First-principles data

magnesium manganese phosphide (MgMn2P2) (P-3m1) by PET-OMat-S (machine-learned potential) → unit cell volume (5 atoms) 76.83 Å³
CSe2 (Pnma) by vdW-DF-cx → volume of the conventional unit cell (12 atoms) 370.5 Å³